1. monoclinic iron ditelluride (C2/m): r2SCAN mean Bader charge (Fe) 0.67 e, mean Bader charge (Te) -0.33 e